Simulation summary

NbSeSH (P3m1), 3 + 3 superlattice by r2SCAN+D3(BJ) → bulk modulus 57 GPa
Ba₃P₂O₂S₆ (#164) by r2SCAN+rVV10 → bulk modulus 38 GPa
La₂IrPt₃Si₄ (#115) by r²SCAN → bulk modulus 156 GPa
Ru₂TiSi (#225) by r²SCAN → bulk modulus 266 GPa